Calculated properties

Ta6PtAg (Pm-3) by PET-OMAD-S (machine-learned potential) → cell volume V (8 atoms) 136.7 Å³
tetragonal TiFe2In (P4/mmm, no. 123) by DFT (PBEsol) → cell volume V 54.10 Å³, number of formula units Z 1